Computed values

According to r2SCAN, Ce4N2Te2S (C2/m) has an energy above the convex hull of 0.0 meV atom⁻¹, a cohesive energy E_c of 5.64 eV atom⁻¹, a N(E_F) of 0.76 per eV per atom, a γ_band of 16.20 mJ/(mol K²), a crystal density of 6.37 g/cm³ and a formation energy with SOC of -1.968 eV atom⁻¹.
At the r2SCAN level, ScMg5Ag6 (Immm) shows an energy above the convex hull of 21 meV atom⁻¹, a cohesive energy E_c of 2.69 eV atom⁻¹, a N(E_F) of 0.40 per eV per atom, a γ_band of 11.4 mJ/(mol K²) and a crystal density of 6.11 g/cm³.
At the r2SCAN level, AuIn3Zr12 (P4/mmm, no. 123) shows an energy above the convex hull of 28 meV atom⁻¹, a cohesive energy E_c of 5.22 eV atom⁻¹, a N(E_F) of 0.90 per eV per atom, a γ_band of 33.9 mJ/(mol K²), a crystal density of 7.75 g/cm³ and a formation energy with SOC of -0.297 eV atom⁻¹.
According to r2SCAN, CrMn2Ru3 (C2/c) has an energy above the convex hull of 126 meV atom⁻¹, a cohesive energy E_c of 4.78 eV atom⁻¹, a N(E_F) of 1.01 per eV per atom, a γ_band of 14.34 mJ/(mol K²) and a crystal density of 9.55 g/cm³.
At the r2SCAN level, MnFeNi4 (C2/m) shows an energy above the convex hull of 95 meV atom⁻¹, a cohesive energy E_c of 4.51 eV atom⁻¹, a N(E_F) of 0.59 per eV per atom, a γ_band of 8.34 mJ/(mol K²) and a crystal density of 8.48 g/cm³.
At the r2SCAN level, AlCu2Pd4 (P1, no. 1) shows an energy above the convex hull of 85 meV atom⁻¹, a cohesive energy E_c of 4.34 eV atom⁻¹, a N(E_F) of 0.32 per eV per atom, a γ_band of 5.25 mJ/(mol K²) and a crystal density of 9.97 g/cm³.
According to r2SCAN, GaPd3Sc2 (P-3m1, no. 164) has an energy above the convex hull of 24 meV atom⁻¹, a cohesive energy E_c of 4.74 eV atom⁻¹, a N(E_F) of 0.54 per eV per atom, a γ_band of 7.68 mJ/(mol K²) and a crystal density of 7.99 g/cm³.
According to r2SCAN, InPdSc2 (P4/mmm, no. 123) has an energy above the convex hull of 29 meV atom⁻¹, a cohesive energy E_c of 4.36 eV atom⁻¹, a N(E_F) of 0.60 per eV per atom, a γ_band of 5.68 mJ/(mol K²) and a crystal density of 6.39 g/cm³.